{"formula": "Ag6Cd5La", "sg": "I4_1/a, no. 88", "case": "element: La", "xc": "a learned potential, harmonic, at constant volume, without any electrons' part, on a structure that the potential relaxed and DFT didn't", "harmonic heat capacity at 298 K by a learned potential [J/(mol K)]": 293}
{"formula": "Ba2F7In", "sg": "P2_1/c, no. 14", "xc": "PET-MAD, harmonic, at constant volume, on a structure that the potential relaxed and DFT didn't", "harmonic heat capacity at 298 K by a learned potential [J/(mol K)]": 223}
{"formula": "CuGe3Y2", "sg": "Fmmm, no. 69", "xc": "a learned potential, harmonic, at constant volume, without any electrons' part, on a structure that the potential relaxed and DFT didn't", "harmonic heat capacity at 298 K by a learned potential [J/(mol K)]": 141.6}
{"formula": "AuInGa2O6", "sg": "Cmmm", "xc": "PET-MAD, harmonic, at constant volume, on a structure that the potential relaxed and DFT didn't", "harmonic heat capacity at 298 K by a learned potential [J/(mol K)]": 192}
{"formula": "Al2HfS5", "sg": "I-4m2", "xc": "PET-MAD, harmonic, at constant volume, on a structure that the potential relaxed and DFT didn't", "harmonic heat capacity at 298 K by a learned potential [J/(mol K)]": 174.4}
{"formula": "Mg2ScSi2", "sg": "P2_1/c, no. 14", "xc": "PET-MAD, harmonic, at constant volume, on a structure that the potential relaxed and DFT didn't", "harmonic heat capacity at 298 K by a learned potential [J/(mol K)]": 110.5}
{"formula": "Ir7NiSi4", "sg": "Pm, no. 6", "xc": "a learned potential, harmonic, at constant volume, without any electrons' part, on a structure that the potential relaxed and DFT didn't", "harmonic heat capacity at 298 K by a learned potential [J/(mol K)]": 272}
{"formula": "CRuW2", "sg": "P6_3/mmc, no. 194", "xc": "PET-MAD, harmonic, at constant volume, on a structure that the potential relaxed and DFT didn't", "harmonic heat capacity at 298 K by a learned potential [J/(mol K)]": 84.4}
{"formula": "N5ScSi3", "sg": "P2_1/m, no. 11", "xc": "PET-MAD, harmonic, at constant volume, on a structure that the potential relaxed and DFT didn't", "harmonic heat capacity at 298 K by a learned potential [J/(mol K)]": 130.5}
{"formula": "CuO2Ti", "sg": "Pmma, no. 51", "xc": "PET-MAD, harmonic, at constant volume, on a structure that the potential relaxed and DFT didn't", "harmonic heat capacity at 298 K by a learned potential [J/(mol K)]": 80.0}
{"formula": "CoGe7", "sg": "P-3m1, no. 164", "xc": "PET-MAD, harmonic, at constant volume, on a structure that the potential relaxed and DFT didn't", "harmonic heat capacity at 298 K by a learned potential [J/(mol K)]": 186.4}
{"formula": "As2Ni7Sb", "sg": "P6_3cm, no. 185", "case": "element: Sb", "xc": "a learned potential, harmonic, at constant volume, without any electrons' part, on a structure that the potential relaxed and DFT didn't", "harmonic heat capacity at 298 K by a learned potential [J/(mol K)]": 234}
{"formula": "lead disulfide (PbS2)", "sg": "R-3m, no. 166", "xc": "a learned potential, harmonic, at constant volume, without any electrons' part, on a structure that the potential relaxed and DFT didn't", "harmonic heat capacity at 298 K by a learned potential [J/(mol K)]": 69.6}
{"formula": "O6SnTiY2", "sg": "P2_1/m, no. 11", "xc": "PET-MAD, harmonic, at constant volume, on a structure that the potential relaxed and DFT didn't", "harmonic heat capacity at 298 K by a learned potential [J/(mol K)]": 198}
{"formula": "CaNiSc2", "sg": "Pmc2_1, no. 26", "xc": "PET-OMat, harmonic, at constant volume, on a structure that the potential relaxed and DFT didn't", "harmonic heat capacity at 298 K by a learned potential [J/(mol K)]": 95.2}
{"formula": "germanium(IV) oxide (GeO2)", "sg": "I-43m, no. 217", "measured": "GeO2 (hexagonal, P3121): heat capacity = 12.45 cal/(mol K) (298.15 K)", "xc": "a learned potential, harmonic, at constant volume, without any electrons' part, on a structure that the potential relaxed and DFT didn't", "harmonic heat capacity at 298 K by a learned potential [J/(mol K)]": 51.3}